Simulation summary

PET-MAD-S 1.6 (machine-learned potential) gives tetragonal In₂HgPt₃ (space group No. 123) a unit cell volume (Z = 1) of 105.8 Å³ and a volume per atom of 17.63 Å³. GGA-PBEsol gives hexagonal In₂Ni₄ScLa (space group No. 187) a unit cell volume of 137.6 Å³ and a number of formula units Z of 1.